Simulation summary

KNaS in P63/mmc by DFT (PBEsol) => volume of the unit cell 148.1 Å³, number of atoms in the cell 6, volume per atom 24.69 Å³
NbSn2 in Fddd by SevenNet-0 (machine-learned potential) => conventional cell volume (48 atoms) 1094 Å³, volume per atom 22.79 Å³
HfRhAu2 in P4/mmm by HISS => conventional cell volume 67.35 Å³, number of formula units Z 1
Bi2Sn2Te5 in P-3m1 by r²SCAN+rVV10 => cell volume V (Z = 1) 301.9 Å³
KNaCdPbS4 in C2 by r2SCAN meta-GGA => unit cell volume (16 atoms) 440.2 Å³
Al2BP2As in P3m1 by DFT (PBEsol) => cell volume (Z = 1) 109.2 Å³
2H delafossite GaCuO2 by vdW-DF => conventional cell volume (Z = 2) 95.57 Å³
GeSi5 in P3m1 by DFT (PBEsol) => volume of the unit cell (Z = 1) 123.3 Å³
VIrPd2 in Ama2 by r2SCAN meta-GGA => cell volume V (Z = 4) 226.7 Å³, volume per atom 14.17 Å³
SrHf5 in P2/m by PET-OMAD-S (machine-learned potential) => cell volume V 143.5 Å³, number of formula units Z 1
In4PAs3 in I-42m by DFT-LDA => unit cell volume 425.1 Å³, number of formula units Z 2, volume per atom 26.57 Å³
CeLi2In in P4/mmm by MS0 => cell volume 81.36 Å³, number of formula units Z 1